Calculations on FeIrB (Fdd2) with r²SCAN yield a nearest-neighbour Ir–B distance of 2.08 Å and a nearest-neighbour Fe–B distance of 2.19 Å.
With r²SCAN, we obtain for a (010)-oriented surface of hafnium indium nitride Hf3InN (Cmcm) a γ_surf of 1.8 J m-2.